- Ge occupying the Si site at the junction of C49 TiSi2(010) with Si(001), at a coverage of 1.69 × 10¹⁴ atoms cm⁻²: DFT-HSE06 (remark: an idealized interface; the same calculation in r2SCAN failed its lab check) shift of the electron barrier (doped less clean) 0.01 eV
- orthorhombic Bi2Se3 [Pnma], electrons as charge carriers: HSE06+SOC Seebeck coefficient at 900 K (doping 1e+18 per cm³) -497 μV/K, Seebeck coefficient at 900 K (doping 1e+19 per cm³) -416 μV/K, Seebeck coefficient at 900 K (doping 1e+20 per cm³) -224 μV/K, Seebeck coefficient at 900 K (doping 1e+21 per cm³) -76 μV/K